DFT results

Compound	Symmetry	Case	Method	Remark	Result	measured
O9Sr2V3	Cc, No. 9	-	r2SCAN+U	-	constant-volume heat capacity (Cv, 50 K) 52 J/(mol K); constant-volume heat capacity (Cv, 100 K) 125 J/(mol K); constant-volume heat capacity (Cv, 200 K) 214 J/(mol K); constant-volume heat capacity (Cv, 298 K) 262 J/(mol K); constant-volume heat capacity (Cv, 600 K) 318 J/(mol K); constant-volume heat capacity (Cv, 1000 K) 337 J/(mol K)	-
SiC:H glass (22 at.% Si, 57 at.% C and 21 at.% H, 2.175 g/cm3)	-	-	r2SCAN+rVV10	a learned potential made the glass	vibrational contribution to the entropy at 300 K 1.030 k_B per atom; zero-point energy (ZPE) 161 meV/atom	-
Nb2Mn	I4/mmm	-	r2SCAN meta-GGA	-	distance to the convex hull 82 meV/atom; crystal binding energy relative to isolated atoms 5.30 eV/atom; density of states at the Fermi energy 0.47 per eV per atom; band value of the electronic specific heat coefficient 3.36 mJ/(mol K²); theoretical density 8.55 g cm⁻³	-
Y2Cu2Al	Immm	-	r2SCAN meta-GGA	-	distance to the convex hull 11 meV/atom; crystal binding energy relative to isolated atoms 4.30 eV/atom; density of states at the Fermi energy 0.69 per eV per atom; band value of the electronic specific heat coefficient 8.15 mJ/(mol K²); theoretical density 5.52 g cm⁻³	-
GaLa3Pd12	P4/mmm, No. 123	-	r2SCAN meta-GGA	-	distance to the convex hull 34 meV/atom; crystal binding energy relative to isolated atoms 4.71 eV/atom; density of states at the Fermi energy 0.35 per eV per atom; band value of the electronic specific heat coefficient 13.0 mJ/(mol K²); theoretical density 10.39 g cm⁻³	-
Zr10MnBi5	I422	-	r2SCAN meta-GGA	-	distance to the convex hull 0.0 meV/atom; crystal binding energy relative to isolated atoms 4.89 eV/atom; density of states at the Fermi energy 0.71 per eV per atom; band value of the electronic specific heat coefficient 26.7 mJ/(mol K²); theoretical density 9.11 g cm⁻³; SOC-corrected formation energy -0.384 eV/atom	-
B2Cr2Fe	P4/mbm, No. 127	-	r2SCAN meta-GGA	-	distance to the convex hull 26 meV/atom; crystal binding energy relative to isolated atoms 5.12 eV/atom; density of states at the Fermi energy 0.51 per eV per atom; band value of the electronic specific heat coefficient 6.05 mJ/(mol K²); theoretical density 6.86 g cm⁻³	-
Nb3Se4	P63/m	-	r2SCAN meta-GGA	-	constant-volume heat capacity (Cv, 50 K) 40.6 J/(mol K); constant-volume heat capacity (Cv, 100 K) 103.6 J/(mol K); constant-volume heat capacity (Cv, 200 K) 150.5 J/(mol K); constant-volume heat capacity (Cv, 298 K) 163.1 J/(mol K); constant-volume heat capacity (Cv, 600 K) 171.5 J/(mol K); constant-volume heat capacity (Cv, 1000 K) 173.6 J/(mol K)	-
CrNi4Pt7	P-1, No. 2	-	r2SCAN meta-GGA	-	distance to the convex hull 67 meV/atom; crystal binding energy relative to isolated atoms 5.29 eV/atom; density of states at the Fermi energy 0.95 per eV per atom; band value of the electronic specific heat coefficient 27.0 mJ/(mol K²); theoretical density 16.53 g cm⁻³; SOC-corrected formation energy -0.124 eV/atom	-
AgLa2RuZn	P2_1/m, No. 11	-	r2SCAN meta-GGA	-	distance to the convex hull 46 meV/atom; crystal binding energy relative to isolated atoms 4.01 eV/atom; density of states at the Fermi energy 0.68 per eV per atom; band value of the electronic specific heat coefficient 8.05 mJ/(mol K²); theoretical density 7.55 g cm⁻³	-
Cu2HgSnS4	I-42m	-	r2SCAN meta-GGA	-	distance to the convex hull 6 meV/atom; crystal binding energy relative to isolated atoms 3.30 eV/atom; density of states at the Fermi energy 0.003 per eV per atom; band value of the electronic specific heat coefficient 0.064 mJ/(mol K²); theoretical density 5.59 g cm⁻³; SOC-corrected formation energy -0.387 eV/atom	density 5.66 g/cm³ (tetragonal, from X-ray cell)
FeNi2O6Pd	R3, No. 146	-	r2SCAN+U	-	lattice vibrational entropy at 50 K 6 J/(mol K); lattice vibrational entropy at 100 K 31 J/(mol K); lattice vibrational entropy at 200 K 103 J/(mol K); lattice vibrational entropy at 298 K 171 J/(mol K); lattice vibrational entropy at 600 K 322 J/(mol K); lattice vibrational entropy at 1000 K 443 J/(mol K)	-
RbLiSO4	P21/c	-	r2SCAN meta-GGA	-	lattice vibrational entropy at 50 K 23.1 J/(mol K); lattice vibrational entropy at 100 K 59.5 J/(mol K); lattice vibrational entropy at 200 K 114.1 J/(mol K); lattice vibrational entropy at 298 K 157.5 J/(mol K); lattice vibrational entropy at 600 K 252.7 J/(mol K); lattice vibrational entropy at 1000 K 334.6 J/(mol K)	-
AgAlCu2Ni12	P-1, No. 2	+3% biaxial strain in the (010) plane	PBEsol+DMFT	-	electronic specific-heat coefficient γ 176.6 mJ/(mol K²)	-
SrHgSn	P63mc	-	r2SCAN meta-GGA	-	distance to the convex hull 0.0 meV/atom; crystal binding energy relative to isolated atoms 2.48 eV/atom; density of states at the Fermi energy 0.08 per eV per atom; band value of the electronic specific heat coefficient 0.57 mJ/(mol K²); theoretical density 7.69 g cm⁻³; SOC-corrected formation energy -0.677 eV/atom	-
Ga7La2Ni	P-4m2, No. 115	-	r2SCAN meta-GGA	-	distance to the convex hull 63 meV/atom; crystal binding energy relative to isolated atoms 3.83 eV/atom; density of states at the Fermi energy 0.36 per eV per atom; band value of the electronic specific heat coefficient 8.4 mJ/(mol K²); theoretical density 7.07 g cm⁻³	-